CuAl in Pmmm, on the lattice of PtAl
functional: HSE03
remark: doubtful
mean magnitude of the group velocity on the Fermi surface: 9.244 10⁵ m/s

AgSnBi in I4mm, no. 107
functional: rVV10
remark: doubtful
mean magnitude of the group velocity on the Fermi surface: 8.159 10⁵ m/s

W3Ti in Fm-3m, no. 225
functional: r2SCAN+SOC
mean magnitude of the group velocity on the Fermi surface: 5.571 10⁵ m/s

TiTaIn2 in P4/mmm, no. 123
functional: PBEsol
remark: doubtful
mean magnitude of the group velocity on the Fermi surface: 3.700 10⁵ m/s

Zr2RuZn in P4/mmm, no. 123
functional: AM05
remark: doubtful
mean magnitude of the group velocity on the Fermi surface: 3.482 10⁵ m/s

B2 IrAl in Pm-3m, no. 221
functional: r²SCAN
remark: doubtful
mean magnitude of the group velocity on the Fermi surface: 4.643 10⁵ m/s

CuPtAl2 in Cmmm, no. 65
functional: r²SCAN
remark: doubtful
mean magnitude of the group velocity on the Fermi surface: 10.95 10⁵ m/s

CuInTe2 in R3m
functional: PBEsol
mean magnitude of the group velocity on the Fermi surface: 4.130 10⁵ m/s